Formula, Space group, Method, Result
Ca₃La₂Ag₃VF₁₈, Pm, DFT (r2SCAN), volume of the unit cell 363.7 Å³; number of atoms in the cell 27; volume per atom 13.47 Å³
Mn₇Rh₃, Amm2, DFT (r2SCAN), volume of the unit cell (20 atoms) 280.2 Å³